First-principles data

Compound  Symmetry  Case  Functional  Calculated VBM–CBM gap [eV]
monoclinic PtTe5(100) surface  P2/m  10.2 Å slab  DFT-LDA  0.00
TlCuAmSe3  Cmcm  -  HSE06 hybrid DFT  0.00
tetragonal ordered Mg0.5Cd0.5SnP2  I-4  -  r2SCAN+rVV10  1.35
monoclinic ordered In0.125Ga0.125Al0.75P  Cm  -  r2SCAN meta-GGA  1.89
MgGa2Te2Se2  P1  -  HSE06 hybrid DFT  2.48
tetragonal ordered Mg0.2Hg0.4Cd0.4Te  I-4m2  -  GW (G0W0 from r2SCAN)  1.18
monoclinic SrTiAs2O8  C2/c  -  r2SCAN meta-GGA  3.05
tetragonal ordered BeSe0.5Te0.5  P-4m2  -  HSE06 hybrid DFT  2.63
triclinic HgCr2(P2O7)2  P-1  -  HSE06 hybrid DFT  3.27
NaVTe2  C2/m  -  HSE06 hybrid DFT  0.00
triclinic Bi16ZrO19(SO3)7  P1  -  HSE06 hybrid DFT  3.57
trigonal AcNiRuO6  P312  -  r2SCAN+U  1.00
Sr2PtZn4Ge3  P-4m2  -  HSE06 hybrid DFT  0.00
triclinic KNp(SO4)2  P-1  -  HSE06 hybrid DFT  4.09
K6O(PO4)Cl  F-43m  -  HSE06 hybrid DFT  3.26
Ba5SbP2  I4/mcm  -  HSE06 hybrid DFT  0.08